{"compound": "YZn2Ge", "space_group": "Amm2", "method": "PET-OMat-S (machine-learned potential)", "lowest optical phonon at the zone centre (negative if imaginary) [cm⁻¹]": 58.33}
{"compound": "Sr2Ir", "space_group": "Fm-3m, cubic", "system": "(331) face, terminated by Sr over Ir", "method": "r2SCAN", "outer atoms move out from slab middle (Sr) [Å]": -0.06}
{"compound": "potassium fluorohafnate", "space_group": "C2/c, monoclinic", "method": "r2SCAN", "highest phonon frequency [cm-1]": 549, "mean phonon frequency [cm-1]": 248, "Debye temperature of the mean phonon frequency [K]": 476, "widest phonon gap [cm-1]": 0, "zero point energy [meV/atom]": 46.2, "isochoric specific heat at 298 K [J/(g K)]": 0.525}
{"compound": "AuGa5Te8", "space_group": "P-42m, tetragonal", "system": "temperature: 600, bands: hse06, carriers: holes, doping: 19", "method": "r²SCAN's bands fitted to HSE06's (with spin-orbit coupling)", "band gap of the bands used, in HSE06 with spin-orbit coupling [eV]": 0.76}